## lithium platinate (Li2PtO3) in C2/m, hole transport
r2SCAN with spin–orbit coupling results
remark: The holes are so heavy that they may hop rather than move in bands, which the calculation assumes
(S²σ/τ)_max at room temperature: 21 ×10¹⁰ W/(m K² s)
(S²σ/τ)_max at T = 600 K: 20 ×10¹⁰ W/(m K² s)
(S²σ/τ)_max at T = 900 K: 17 ×10¹⁰ W/(m K² s)

## InP3Sr3 in Pnma, hole transport
r2SCAN with spin–orbit coupling results
remark: The undoped crystal's own electrons and holes change the coefficient by 10 μV/K or more up to 10¹⁸ per cm³ at 900 K, and the second set's often at heavier doping and lower temperature too. Those values hang on the gap, and on giving electrons and holes the same relaxation time. r2SCAN usually makes a gap too narrow. HSE06 gives these bands a gap of 1.42 eV
(S²σ/τ)_max at room temperature: 4.2 ×10¹⁰ W/(m K² s)
(S²σ/τ)_max at T = 600 K: 11 ×10¹⁰ W/(m K² s)
(S²σ/τ)_max at T = 900 K: 21 ×10¹⁰ W/(m K² s)

## BaO3PdSr in C2/m, hole transport
r2SCAN with spin–orbit coupling results
remark: The undoped crystal's own electrons and holes change the coefficient by 10 μV/K or more up to 10¹⁹ per cm³ at 600 K and up to 10²⁰ at 900 K, and the second set's often at heavier doping and lower temperature too. Those values, of which some even have their sign reversed, hang on the gap, and on giving electrons and holes the same relaxation time. r2SCAN usually makes a gap too narrow. HSE06 gives these bands a gap of 2.01 eV
(S²σ/τ)_max at room temperature: 16 ×10¹⁰ W/(m K² s)
(S²σ/τ)_max at T = 600 K: 37 ×10¹⁰ W/(m K² s)
(S²σ/τ)_max at T = 900 K: 50 ×10¹⁰ W/(m K² s)

## CuHfS4Sc in Imma, conduction-band electrons
r2SCAN with spin–orbit coupling results
remark: The undoped crystal's own electrons and holes change the coefficient by 10 μV/K or more up to 10¹⁸ per cm³ at 300 K, up to 10¹⁹ at 600 K and up to 10¹⁹ at 900 K, and the second set's often at heavier doping and lower temperature too. Those values hang on the gap, and on giving electrons and holes the same relaxation time. r2SCAN usually makes a gap too narrow. HSE06 gives these bands a gap of 0.89 eV
maximum power factor per unit relaxation time (PF/τ) for Seebeck magnitudes ≥ 100 μV/K at room temperature: 1.6 ×10¹⁰ W/(m K² s)
maximum power factor per unit relaxation time (PF/τ) for Seebeck magnitudes ≥ 100 μV/K at 600 K: 4.9 ×10¹⁰ W/(m K² s)

## CuZn2GaTe4 in I-42m, electrons
r2SCAN with spin–orbit coupling results
remark: The undoped crystal's own electrons and holes change the coefficient by 10 μV/K or more up to 10¹⁸ per cm³ at 900 K, and the second set's often at heavier doping and lower temperature too. Those values hang on the gap, and on giving electrons and holes the same relaxation time. r2SCAN usually makes a gap too narrow. HSE06 gives these bands a gap of 1.54 eV
maximum power factor per unit relaxation time (PF/τ) for Seebeck magnitudes ≥ 100 μV/K at room temperature: 5.6 ×10¹⁰ W/(m K² s)
maximum power factor per unit relaxation time (PF/τ) for Seebeck magnitudes ≥ 100 μV/K at 600 K: 20 ×10¹⁰ W/(m K² s)

## KCuZrSe3 in Cmcm, electrons
r2SCAN with spin–orbit coupling results
remark: The undoped crystal's own electrons and holes change the coefficient by 10 μV/K or more up to 10¹⁹ per cm³ at 600 K and up to 10²⁰ at 900 K, and the second set's often at heavier doping and lower temperature too. Those values hang on the gap, and on giving electrons and holes the same relaxation time. r2SCAN usually makes a gap too narrow. HSE06 gives these bands a gap of 0.96 eV
(S²σ/τ)_max at room temperature: 24 ×10¹⁰ W/(m K² s)
(S²σ/τ)_max at T = 600 K: 41 ×10¹⁰ W/(m K² s)
(S²σ/τ)_max at T = 900 K: 51 ×10¹⁰ W/(m K² s)

## Ag4K2S3 in C2/m, conduction-band electrons
HSE06 with spin–orbit coupling results
(S²σ/τ)_max at room temperature: 2.3 ×10¹⁰ W/(m K² s)
(S²σ/τ)_max at T = 600 K: 5.9 ×10¹⁰ W/(m K² s)
(S²σ/τ)_max at T = 900 K: 9.2 ×10¹⁰ W/(m K² s)

## B6BrCs3H12S4 in P6_3mc, conduction-band electrons
r2SCAN with spin–orbit coupling results
(S²σ/τ)_max at room temperature: 16 ×10¹⁰ W/(m K² s)
(S²σ/τ)_max at T = 600 K: 27 ×10¹⁰ W/(m K² s)
(S²σ/τ)_max at T = 900 K: 29 ×10¹⁰ W/(m K² s)